First-principles data

PtIr$_3$Sr$_4$Si$_4$ (I-42m) by optPBE-vdW (remark: doubtful: it includes the strain energy of another functional's geometry) -> energy of mixing from SrIrSi and SrPtSi in the P4/nmm structure -5.128 meV/atom